DFT results

With r²SCAN+rVV10 with HSE06 band edges, we obtain for a BP(110)/TmOI(001) junction (remark: 4f levels left out) a valence offset (film less substrate) of 0.39 eV and a conduction offset (film less substrate) of -1.67 eV.